Calculated properties

Calculations on RbNiF6 [R-3m, no. 166] with PBEsol yield a unit-cell volume (hexagonal axes) of 358.2 Å³ and a number of formula units Z of 3. Calculations on TiAgB [Cmcm] with MACE-MPA-0 (machine-learned potential) yield a unit-cell volume of 155.5 Å³, a number of atoms in the cell of 12 and a volume per atom of 12.96 Å³. Calculations on GeH3F [P21/c, no. 14] with r2SCAN+D3(BJ) yield a unit-cell volume (Z = 4) of 255.5 Å³. With PBEsol, we obtain for Hg2SSe [P3m1] a unit-cell volume of 109.0 Å³ and a number of formula units Z of 1.